Simulation summary

Calculations on rhombohedral Sr2ZnAl [R3m] with r2SCAN+rVV10 yield a crystallographic density D_x of 3.16 g/cc, an energy above the convex hull of competing phases of 18 meV atom⁻¹, a cohesive energy of 2.53 eV/atom and a Fermi-level density of states of 0.83 per eV per atom.